1. thallium palladium telluride TlPd$_2$Te$_3$ (#166): r2SCAN net moment 0.00 μB/formula unit
2. BiF$_6$OTa (#4): r2SCAN total magnetization 0.00 μB per formula unit